First-principles data

Q: What does PBEsol+D3(BJ) give for Cs2InI5 (No. 123) (remark: doubtful)?
A: The harmonic mean of the directional hole effective masses is 0.907 m_e.

Q: What does EV93 give for Sr2Zr3O8 (C2/m)?
A: The harmonic mean of the directional hole effective masses is 2.428 m_e.

Task: estimate the LMBJ result for Ba2Sb2O5 (No. 14) (remark: doubtful).
Answer: harmonic mean of the directional hole effective masses 1.512 m_e

Task: estimate the GGA-PBEsol result for Ba2HgSOBr2 (No. 8).
Answer: harmonic mean of the directional hole effective masses 1.840 m_e, VRH shear modulus G 11.02 GPa, Hill-averaged Young's modulus 28.98 GPa, maximum zone-centre vibrational frequency of the computational cell 530.8 cm^-1, VRH Poisson's ratio 0.315 and polycrystalline longitudinal sound velocity 2.744 km/s

Q: What does GGA-PBEsol give for Sr3CaO8 (P2) (remark: doubtful)?
A: The harmonic mean of the directional hole effective masses is 1.631 m_e.

Task: estimate the HLE16 result for PbMg2CdZn2Se6 (Cm) (remark: doubtful).
Answer: harmonic mean of the directional hole effective masses 2.160 m_e

Q: What does r²SCAN give for Ba2PbTe3 (No. 164)?
A: The harmonic mean of the directional hole effective masses is 0.578 m_e.

Q: What does r²SCAN give for ScGa2AlN4 (No. 6) (remark: doubtful)?
A: The harmonic mean of the directional hole effective masses is 0.654 m_e.